First-principles data

CeZnAsO (space group P4/nmm, No. 129) by r²SCAN -> energy above the hull (EAH) 0.0 meV/atom, crystal binding energy relative to isolated atoms 4.82 eV/atom, DOS at the Fermi level 0.07 per eV per atom, Sommerfeld constant without mass enhancement 0.60 mJ/(mol K²), crystallographic density Dx 6.64 g/cm³
Hf2ZrPd4As4 (space group Pm, No. 6) by r²SCAN -> energy above the hull (EAH) 0.0 meV/atom, crystal binding energy relative to isolated atoms 5.08 eV/atom, DOS at the Fermi level 0.09 per eV per atom, Sommerfeld constant without mass enhancement 2.3 mJ/(mol K²), crystallographic density Dx 9.82 g/cm³, ΔEf with SOC -0.872 eV/atom
Co2MnAl (space group Fm-3m) by r²SCAN -> energy above the hull (EAH) 0.0 meV/atom, crystal binding energy relative to isolated atoms 4.42 eV/atom, DOS at the Fermi level 0.41 per eV per atom, Sommerfeld constant without mass enhancement 3.88 mJ/(mol K²), crystallographic density Dx 7.31 g/cm³
YbPd2As2 (space group I4/mmm, No. 139) by r²SCAN -> energy above the hull (EAH) 33 meV/atom, crystal binding energy relative to isolated atoms 4.01 eV/atom, DOS at the Fermi level 0.48 per eV per atom, Sommerfeld constant without mass enhancement 5.70 mJ/(mol K²), crystallographic density Dx 9.57 g/cm³, ΔEf with SOC -0.816 eV/atom
HfTaCo (space group Fmmm, No. 69) by r²SCAN -> energy above the hull (EAH) 104 meV/atom, crystal binding energy relative to isolated atoms 6.52 eV/atom, DOS at the Fermi level 0.78 per eV per atom, Sommerfeld constant without mass enhancement 5.52 mJ/(mol K²), crystallographic density Dx 14.2 g/cm³, ΔEf with SOC -0.186 eV/atom
V2WCr2 (space group Cmcm, No. 63) by r²SCAN -> energy above the hull (EAH) 67 meV/atom, crystal binding energy relative to isolated atoms 4.83 eV/atom, DOS at the Fermi level 0.74 per eV per atom, Sommerfeld constant without mass enhancement 8.70 mJ/(mol K²), crystallographic density Dx 9.85 g/cm³, ΔEf with SOC 0.034 eV/atom
ZnSnBi2 (space group I-42d, No. 122) by r²SCAN+rVV10 -> energy above the hull (EAH) 76 meV/atom, crystal binding energy relative to isolated atoms 2.48 eV/atom, DOS at the Fermi level 0.05 per eV per atom, Sommerfeld constant without mass enhancement 0.48 mJ/(mol K²), crystallographic density Dx 7.34 g/cm³, ΔEf with SOC 0.087 eV/atom
Mn3Zn10 (space group Fmm2, No. 42) by r²SCAN -> energy above the hull (EAH) 44 meV/atom, crystal binding energy relative to isolated atoms 1.93 eV/atom, DOS at the Fermi level 0.30 per eV per atom, Sommerfeld constant without mass enhancement 9.2 mJ/(mol K²), crystallographic density Dx 7.34 g/cm³
BaSn4Sb2 (space group R-3m, No. 166) by r²SCAN+rVV10 -> energy above the hull (EAH) 158 meV/atom, crystal binding energy relative to isolated atoms 3.33 eV/atom, DOS at the Fermi level 0.35 per eV per atom, Sommerfeld constant without mass enhancement 5.74 mJ/(mol K²), crystallographic density Dx 6.30 g/cm³, ΔEf with SOC -0.229 eV/atom
Ca2MnIr4Ga3 (space group P-4m2, No. 115) by r²SCAN -> energy above the hull (EAH) 27 meV/atom, crystal binding energy relative to isolated atoms 5.04 eV/atom, DOS at the Fermi level 0.33 per eV per atom, Sommerfeld constant without mass enhancement 7.7 mJ/(mol K²), crystallographic density Dx 10.2 g/cm³, ΔEf with SOC -0.579 eV/atom
Y2HfZrAs4 (space group P2/m) by r²SCAN -> energy above the hull (EAH) 22 meV/atom, crystal binding energy relative to isolated atoms 5.48 eV/atom, DOS at the Fermi level 0.41 per eV per atom, Sommerfeld constant without mass enhancement 7.76 mJ/(mol K²), crystallographic density Dx 7.04 g/cm³, ΔEf with SOC -1.506 eV/atom
YRhPdSi2 (space group I-4m2, No. 119) by r²SCAN -> energy above the hull (EAH) 36 meV/atom, crystal binding energy relative to isolated atoms 5.65 eV/atom, DOS at the Fermi level 0.54 per eV per atom, Sommerfeld constant without mass enhancement 6.35 mJ/(mol K²), crystallographic density Dx 7.12 g/cm³
Mg2AgSn (space group P4/mmm, No. 123) by r²SCAN -> energy above the hull (EAH) 91 meV/atom, crystal binding energy relative to isolated atoms 2.50 eV/atom, DOS at the Fermi level 0.33 per eV per atom, Sommerfeld constant without mass enhancement 3.08 mJ/(mol K²), crystallographic density Dx 5.48 g/cm³, ΔEf with SOC -0.117 eV/atom
ScPt2 (space group C2/m, No. 12) by r²SCAN -> energy above the hull (EAH) 38 meV/atom, crystal binding energy relative to isolated atoms 6.31 eV/atom, DOS at the Fermi level 0.43 per eV per atom, Sommerfeld constant without mass enhancement 3.06 mJ/(mol K²), crystallographic density Dx 14.66 g/cm³, ΔEf with SOC -1.144 eV/atom
BaCaCuSb2 (space group Cmc21, No. 36) by r²SCAN+rVV10 -> energy above the hull (EAH) 87 meV/atom, crystal binding energy relative to isolated atoms 3.71 eV/atom, DOS at the Fermi level 0.54 per eV per atom, Sommerfeld constant without mass enhancement 6.30 mJ/(mol K²), crystallographic density Dx 5.37 g/cm³, ΔEf with SOC -0.881 eV/atom
Cu11In9 (space group P2/m) by r²SCAN -> energy above the hull (EAH) 9 meV/atom, crystal binding energy relative to isolated atoms 3.27 eV/atom, DOS at the Fermi level 0.22 per eV per atom, Sommerfeld constant without mass enhancement 10.2 mJ/(mol K²), crystallographic density Dx 8.65 g/cm³ [measured: Cu11In9 (CuAl type, C2/m): density = 8.61 g/cm³ (single crystal, X-ray density, X-ray diffraction)]
Ba3AuGa (space group Fmmm) by r²SCAN -> energy above the hull (EAH) 41 meV/atom, crystal binding energy relative to isolated atoms 2.97 eV/atom, DOS at the Fermi level 0.84 per eV per atom, Sommerfeld constant without mass enhancement 9.90 mJ/(mol K²), crystallographic density Dx 6.22 g/cm³, ΔEf with SOC -0.496 eV/atom
CrMnAs2 (space group Pmma) by r²SCAN -> energy above the hull (EAH) 18 meV/atom, crystal binding energy relative to isolated atoms 3.53 eV/atom, DOS at the Fermi level 0.36 per eV per atom, Sommerfeld constant without mass enhancement 3.36 mJ/(mol K²), crystallographic density Dx 6.15 g/cm³
Ba3CaH7 (space group Cmcm, No. 63) by r²SCAN -> energy above the hull (EAH) 53 meV/atom, crystal binding energy relative to isolated atoms 2.80 eV/atom, DOS at the Fermi level 0.29 per eV per atom, Sommerfeld constant without mass enhancement 7.5 mJ/(mol K²), crystallographic density Dx 3.39 g/cm³
Nb2RhTe4 (space group C2/m, No. 12) by r²SCAN -> energy above the hull (EAH) 60 meV/atom, crystal binding energy relative to isolated atoms 4.40 eV/atom, DOS at the Fermi level 0.45 per eV per atom, Sommerfeld constant without mass enhancement 7.42 mJ/(mol K²), crystallographic density Dx 8.13 g/cm³, ΔEf with SOC -0.478 eV/atom
Mn3Zn22 (space group C2/m, No. 12) by r²SCAN -> energy above the hull (EAH) 21 meV/atom, crystal binding energy relative to isolated atoms 1.71 eV/atom, DOS at the Fermi level 0.25 per eV per atom, Sommerfeld constant without mass enhancement 14.8 mJ/(mol K²), crystallographic density Dx 7.37 g/cm³
Ru2AuAl3 (space group Cmmm, No. 65) by r²SCAN -> energy above the hull (EAH) 0.0 meV/atom, crystal binding energy relative to isolated atoms 5.17 eV/atom, DOS at the Fermi level 0.17 per eV per atom, Sommerfeld constant without mass enhancement 2.46 mJ/(mol K²), crystallographic density Dx 9.57 g/cm³, ΔEf with SOC -0.714 eV/atom
TiV2Ru (space group Immm) by r²SCAN -> energy above the hull (EAH) 17 meV/atom, crystal binding energy relative to isolated atoms 5.48 eV/atom, DOS at the Fermi level 0.56 per eV per atom, Sommerfeld constant without mass enhancement 5.24 mJ/(mol K²), crystallographic density Dx 7.49 g/cm³
YZr2 (space group Cmcm) by r²SCAN -> energy above the hull (EAH) 74 meV/atom, crystal binding energy relative to isolated atoms 5.09 eV/atom, DOS at the Fermi level 0.87 per eV per atom, Sommerfeld constant without mass enhancement 6.15 mJ/(mol K²), crystallographic density Dx 5.73 g/cm³